DFT results

r2SCAN predicts that LaKP₂S₆ [#14] (temp. 300 K) has a phonon frequency at which cumulative κ_lat reaches 50% of the total of 32 cm^-1 and a phonon frequency at which cumulative κ_lat reaches 90% of the total of 63 cm^-1. r2SCAN predicts that CuAgCa₂F₈ [#2] (temp. 300 K) has a phonon frequency at which cumulative κ_lat reaches 50% of the total of 54 cm^-1 and a phonon frequency at which cumulative κ_lat reaches 90% of the total of 206 cm^-1. r²SCAN+rVV10 predicts that Sb2Te3 [P-3m1] (at 300 K) has a phonon frequency at which cumulative κ_lat reaches 50% of the total of 30 cm^-1 and a phonon frequency at which cumulative κ_lat reaches 90% of the total of 100 cm^-1. r2SCAN gives SmNaS₂ [#166] (temp. 600 K) a phonon frequency at which cumulative κ_lat reaches 50% of the total of 67 cm^-1 and a phonon frequency at which cumulative κ_lat reaches 90% of the total of 117 cm^-1. r²SCAN+U gives MnInCrO4 [Imma] (at 300 K) a phonon frequency at which cumulative κ_lat reaches 50% of the total of 60 cm^-1 and a phonon frequency at which cumulative κ_lat reaches 90% of the total of 161 cm^-1. r2SCAN predicts that Na2PtO2 [Immm] (at 600 K) has a phonon frequency at which cumulative κ_lat reaches 50% of the total of 88 cm^-1 and a phonon frequency at which cumulative κ_lat reaches 90% of the total of 198 cm^-1. r²SCAN+U gives VMgO₂ [#166] (temp. 300 K) a phonon frequency at which cumulative κ_lat reaches 50% of the total of 140 cm^-1 and a phonon frequency at which cumulative κ_lat reaches 90% of the total of 342 cm^-1. r2SCAN predicts that Bi2ScInO6 [R3] (at 300 K) has a phonon frequency at which cumulative κ_lat reaches 50% of the total of 41 cm^-1 and a phonon frequency at which cumulative κ_lat reaches 90% of the total of 104 cm^-1. r²SCAN+rVV10 predicts that Ca₃AsP [#14] (temp. 300 K) has a phonon frequency at which cumulative κ_lat reaches 50% of the total of 49 cm^-1 and a phonon frequency at which cumulative κ_lat reaches 90% of the total of 170 cm^-1. r²SCAN+rVV10 gives PdSe₂O₅ [#15] (temp. 600 K) a phonon frequency at which cumulative κ_lat reaches 50% of the total of 42 cm^-1 and a phonon frequency at which cumulative κ_lat reaches 90% of the total of 210 cm^-1. r2SCAN predicts that CaMg2TeO6 [R3] (at 300 K) has a phonon frequency at which cumulative κ_lat reaches 50% of the total of 75 cm^-1 and a phonon frequency at which cumulative κ_lat reaches 90% of the total of 183 cm^-1. r2SCAN predicts that Sc₂Gd₂BaO₇ [#136] (temp. 600 K) has a phonon frequency at which cumulative κ_lat reaches 50% of the total of 50 cm^-1 and a phonon frequency at which cumulative κ_lat reaches 90% of the total of 256 cm^-1. r2SCAN gives GeIrSe [#4] (temp. 600 K) a phonon frequency at which cumulative κ_lat reaches 50% of the total of 65 cm^-1 and a phonon frequency at which cumulative κ_lat reaches 90% of the total of 120 cm^-1. r²SCAN+rVV10 predicts that IrSb₃S₆ [#11] (temp. 300 K) has a phonon frequency at which cumulative κ_lat reaches 50% of the total of 53 cm^-1 and a phonon frequency at which cumulative κ_lat reaches 90% of the total of 109 cm^-1. r2SCAN gives Y₂BaO₄ [#227] (temp. 600 K) a phonon frequency at which cumulative κ_lat reaches 50% of the total of 55 cm^-1 and a phonon frequency at which cumulative κ_lat reaches 90% of the total of 155 cm^-1.